CoFe$_{2}$ (space group I4/mmm, tetragonal), double counting: fixed, kelvin: 600; r2SCAN+DMFT at 600 K with a fixed double counting; spectral weight on magnetic ions normalised to the total at the poorer edge of the DMFT energy gap, assigned 0 if there is no gap or a broad band sets it: 0.00 %